First-principles data

According to r2SCAN meta-GGA, Pd₄LaSi₂ in P4₂/mnm has a unit cell volume (Z = 2) of 238.3 Å³.

According to r2SCAN meta-GGA, AgAlSnTe4 in I-4 has a unit cell volume of 475.6 Å³ and a number of atoms in the cell of 14.

At the DFT-LDA level, Ni₅Pu in P6/mmm shows a unit cell volume of 75.13 Å³ and a number of atoms in the cell of 6.

At the r2SCAN meta-GGA level, TaTlTeO₆ in P312 shows a unit cell volume of 150.7 Å³ and a number of atoms in the cell of 9.

According to DFT (PBE), AlLiK₄F₈ in C2/m has a unit cell volume (28 atoms) of 431.8 Å³.

At the PET-OMAD-S (machine-learned potential) level, AgNb in R-3m shows a unit cell volume (hexagonal axes) of 102.2 Å³ and a number of formula units Z of 3.

According to r²SCAN+rVV10, NaAu2Bi in P6/mmm has a unit cell volume (Z = 1) of 132.2 Å³.

At the r2SCAN meta-GGA level, Hf₅N₅O₂ in C2/m shows a unit cell volume (24 atoms) of 275.6 Å³.

At the PET-MAD-S 1.6 (machine-learned potential) level, Co₂NCl in P-4m2 shows a unit cell volume of 49.64 Å³ and a number of formula units Z of 1.

According to Stillinger-Weber (force field), Cd5S4Te in R3m has a unit cell volume (hexagonal axes) of 793.8 Å³ and a number of formula units Z of 3.

At the r2SCAN meta-GGA level, Cu₂O₅As in C2/m shows a unit cell volume (32 atoms) of 395.8 Å³.

At the r2SCAN meta-GGA level, FeMn₂Sm₄B₆ in R-3m shows a unit cell volume (hexagonal axes, 39 atoms) of 580.3 Å³ and a volume per atom of 14.88 Å³.